Calculated properties

Compound & Space group & Theory & Result \\
\hline
gallium antimonide-I & - & HSE06 & unit cell volume 231.5 Å³; number of formula units Z 4 \\
NiPtCoCu & Pmmm & PET-OMat-S (machine-learned potential) & unit cell volume (Z = 1) 49.69 Å³ \\
Zn2NiNb & I4/mmm & r2SCAN & unit cell volume 223.8 Å³; number of formula units Z 4 \\
Ga3NiRu2Zr3 & P-62m & BEEF-vdW & unit cell volume (Z = 1) 151.6 Å³ \\
CaHgAs & C2/m & HSE06 & unit cell volume 310.2 Å³; number of formula units Z 4 \\
orthorhombic perovskite MgTiO3 & Pnma & mBEEF & unit cell volume (20 atoms) 196.2 Å³ \\
CdHgSSe & P3m1 & PBE & unit cell volume (4 atoms) 113.7 Å³ \\
Ga4As2Se3 & Imm2 & HSE06 & unit cell volume (18 atoms) 442.1 Å³ \\
okayamalite (Ca2B2SiO7) & - & r2SCAN & unit cell volume (24 atoms) 243.8 Å³ \\
ZnAg2SiSe2Te2 & Fmm2 & PET-OMAD-S (machine-learned potential) & unit cell volume 842.1 Å³; number of formula units Z 4 \\
Pt2HfSe6 & C2/m & rev-vdW-DF2 & unit cell volume 420.4 Å³; number of atoms in the cell 18 \\
SnGa11Nb18 & C2 & r2SCAN & unit cell volume 1020 Å³; number of atoms in the cell 60 \\